| Crystal | Symmetry | Case | Theory | Remark | Calculated VBM–CBM gap [eV] |
|---|---|---|---|---|---|
| SrRh6Se8 | R-3 | - | DFT-r2SCAN | - | 0.00 |
| CrO | P4<sub>2</sub>/mmc, No. 131 | - | SCAN0 | - | 4.42 |
| CsCrF<sub>6</sub> | R-3m, No. 166 | - | DFT-HSE06 | - | 2.86 |
| ordered Si<sub>0.25</sub>Ge<sub>0.75</sub>O<sub>2</sub> | P-4, No. 81 | - | r²SCAN50 | - | 10.10 |
| CoIr4Fe3 | I4/mmm | - | v2-sregTM | doubtful | 0.00 |
| Mo<sub>0.75</sub>W<sub>0.25</sub>Se<sub>2</sub> | P6<sub>3</sub>/mmc, No. 194 | random solid solution | DFT-HSE06 | - | 1.42 |
| Cd<sub>5</sub>Hg<sub>2</sub>Se<sub>7</sub> | R3m, No. 160 | - | DFT-HSE06 | - | 0.80 |
| CsMgPuS<sub>3</sub> | Cmcm, No. 63 | - | r²SCAN+rVV10 | - | 1.08 |
| TaFe<sub>2</sub>Al | P4/mmm, No. 123 | - | DFT-HSE06 | - | 0.00 |
| Ti<sub>4</sub>CO<sub>3</sub> | Pm-3m, No. 221 | - | PBEsol+DMFT | - | 0.00 |
| W<sub>3</sub>Ta<sub>2</sub>NbAl<sub>2</sub> | Pm, No. 6 | - | DFT-HSE06 | - | 0.00 |
| Fe<sub>5</sub>O<sub>3</sub>F<sub>7</sub> | C2, No. 5 | - | DFT-HSE06 | - | 1.40 |